DFT results

r2SCAN+DMFT at 600 K predicts that LaNb2O6 in C2/m has a relative DMFT spectral weight of the magnetic ions at the poorer gap edge (taken as 0 for no gap or a gap set by a wide band) of 0.00 %.
r2SCAN meta-GGA gives Ba7Al13 (10-11) in P-3m1 (top layer Al, then Al and Ba) a workfunction of 2.23 eV.
r2SCAN+U gives Fe21Ga7O40 in C2 a density of 5.23 g cm⁻³ and an energy above the lowest-energy combination of other phases of 29 meV per atom.
r2SCAN meta-GGA predicts that Sc5Zr4N10 in C2/m has a stiffness coefficient c44 of 152 GPa, a stiffness coefficient c55 of 152 GPa, a stiffness coefficient c66 of 154 GPa, a stiffness coefficient c15 of 0.0 GPa, a stiffness coefficient c25 of 7.9 GPa and a stiffness coefficient c35 of -6.7 GPa.
r2SCAN+rVV10 gives C2/c Pd5B2(100) on F-43m SiC(110) a shortest interatomic distance across the interface of 1.52 Å and an interface dipole potential of -0.231 eV.
r2SCAN+rVV10 predicts that RbTlAg2Cl6 in R3 has a DOS-weighted average of E − E_VBM over occupied Ag 4d states of -2.04 eV, a Cl 3p orbital occupancy per atom of 5.5 and a DOS-weighted average of E − E_VBM over occupied Cl 3p states of -2.81 eV.
r2SCAN meta-GGA gives Bi2CuAlS5 in Cmc21 a zz component of the Cu electric-field-gradient tensor in its principal axis system of 8.93 ×10²¹ V/m², a (Vxx − Vyy)/Vzz at the Cu site of 0.15, an absolute value of eQV_zz/h at the copper nucleus of 47.5 MHz, a highest zero-field quadrupole resonance frequency of the Cu nuclei of 23.8 MHz, a zz component of the Al electric-field-gradient tensor in its principal axis system of -1.05 ×10²¹ V/m² and a (Vxx − Vyy)/Vzz at the Al site of 0.90.
r2SCANh gives LiBa3Sc2GaAs2O5 in I-4m2 a calculated energy gap of 1.62 eV.
r2SCAN meta-GGA predicts that ZnBeSe2 in Pmn21 has an αe of 0.579, an e⁻ polaron binding energy of 24 meV, an electron effective mass including polaronic renormalisation of 0.40 m₀, a hole Fröhlich parameter αh of 0.783, a binding energy of the hole polaron of 33 meV and an effective longitudinal optical phonon frequency of 42 meV.
r2SCAN meta-GGA gives CrRh2Ir in Ama2 a largest sphere-integrated spin magnetic moment of 2.40 Bohr magnetons and an energy of the lowest competing magnetic order relative to the lowest altermagnetic order of -32 meV per magnetic atom.
r2SCAN+U gives TlCuO in Pnma a density of 7.87 g cm⁻³ and an energy above the lowest-energy combination of other phases of 40 meV per atom.
r2SCAN+rVV10 gives Sc2Se3 in Fddd a mean atomic volume of 23.8 A^3/atom.
r2SCAN meta-GGA predicts that CsCd2F6 in P-31m has a current spin polarisation P of -100 %.
MACE-MPA-0 (machine-learned potential) gives HfMo6P4 in P-6m2 (at 3 GPa) a mean atomic volume of 14.3 A^3/atom.
r2SCAN+rVV10 gives a film of RbLaO2 (10-14) on CdZnTe2 (100) [zincblende (110)] an ideal work of separation of 0.46 J m-2, a shortest interatomic distance across the interface of 2.13 Å and an interface dipole potential of -1.57 eV.
HSE06 hybrid DFT predicts that SrYAgTe2Se in Cmcm has a calculated energy gap of 1.58 eV.
HSE06 hybrid DFT predicts that gallium(III) selenide in R-3c has a calculated energy gap of 0.00 eV. Experiment gives Ga2Se3 (β, Cc) a band gap of 1.98 eV (300 K, electrical).
HSE06 + SOC gives electron transport in YBi(PO4)2 in I-4m2 a Seebeck coefficient S at T = 300 K and doping concentration 1e+18 cm⁻³ of -607 uV/K, a Seebeck coefficient S at T = 300 K and doping concentration 1e+19 cm⁻³ of -410 uV/K, a Seebeck coefficient S at T = 300 K and doping concentration 1e+20 cm⁻³ of -222 uV/K and a Seebeck coefficient S at T = 300 K and doping concentration 1e+21 cm⁻³ of -96 uV/K.
r2SCAN+U, at the ground state's structure predicts that BaY6Si3B6O24F2 in P3m1 has an estimated energy separation from the Ce³⁺ 5d state to the conduction band minimum of 1.04 eV.
r2SCAN meta-GGA predicts that Lu4Zr3O12 in P1 has a hole effective mass at 49° from the a* axis of 8.0 m₀, a hole mass 39° off the a-axis of 8.5 m₀ and a hole eff. mass (19° from ab-plane normal) of 18 m₀.
r2SCAN+rVV10 gives CsPu2Cl5 in Immm a formation energy relative to the convex hull of 0.0 meV per atom, an atomization energy per atom of 4.18 eV/atom, a density of 5.73 g cm⁻³ and a formation energy per atom including spin-orbit coupling of -2.256 eV/atom.
MS-PBEl predicts that HfZrSe2Te2 in C2/m ((100) biaxial strain, ε = -0.8%) has a near-Fermi-level density of states (DOS, window half-width ≈ 0.2 eV) of 0.143 states/eV per atom.
HSE06 hybrid DFT gives CaSnF6 in Fm-3m a calculated Eg (direct) of 8.10 eV, a calculated band gap with SOC of 8.09 eV and a calculated spin-orbit-corrected direct band-gap energy of 8.09 eV.
r2SCAN meta-GGA predicts that G-lanthanum disilicate has an average on-site IFC (La) of 186 N/m, an average on-site IFC (Si) of 757 N/m and an average on-site IFC (O) of 284 N/m.
r2SCAN meta-GGA gives Ca3PtGa3 in C2/m a lightness (L*) of 79, a CIE a* of 0.00, a color parameter b* of 10 and a C* (CIELAB color) of 10.
r2SCAN+rVV10 predicts that FrAgPS3 in C2/m has an electron effective mass m* of 0.51 m₀.
r2SCAN + SOC gives Bi2TeS5 in Cmcm (remark: The undoped crystal's own electrons and holes change the coefficient by 10 μV/K or more up to 10¹⁹ per cm³ at 600 K and up to 10²⁰ at 900 K, and the second set's often at heavier doping and lower temperature too. Those values, of which some even have their sign reversed, hang on the gap, and on giving electrons and holes the same relaxation time. r2SCAN usually makes a gap too narrow. HSE06 gives these bands a gap of 0.59 eV) an undoped Seebeck coefficient at 300 K of -389 uV/K, an undoped Seebeck coefficient at 600 K of -245 uV/K and an undoped Seebeck coefficient at 900 K of -191 uV/K.
r2SCAN meta-GGA predicts that TiGeSi in C2/c (remark: metallic, and in good metals electrons carry most of the heat) has an electron thermal conductivity ke at 300 K (WF law) of 55 W m⁻¹ K⁻¹, a bulk-to-shear modulus ratio of 1.28, a longitudinal sound velocity of 7.06 km/s, a vt of 4.37 km/s, a vm of 4.82 km/s, a ΘD of 583 K and a minimum phonon thermal conductivity of 1.5 W m⁻¹ K⁻¹.
PET-OMat-S (machine-learned potential) gives Cu2GaAlS4 in I-4 a mean atomic volume of 18.9 A^3/atom.
r2SCAN meta-GGA predicts that NdCoGa in Pnma has a zz component of the Co electric-field-gradient tensor in its principal axis system of 2.50 ×10²¹ V/m², a (Vxx − Vyy)/Vzz at the Co site of 0.25, an absolute value of eQV_zz/h at the cobalt nucleus of 25.4 MHz, a highest zero-field quadrupole resonance frequency of the Co nuclei of 5.41 MHz, a zz component of the Ga electric-field-gradient tensor in its principal axis system of -4.22 ×10²¹ V/m² and a (Vxx − Vyy)/Vzz at the Ga site of 0.91.
r2SCAN meta-GGA predicts that Hf12W3Ir49 in Fm-3m has a B0 of 315 GPa.
r2SCAN meta-GGA predicts that CsSr2LaNi8P8 in P4/nmm has a B0 of 70 GPa.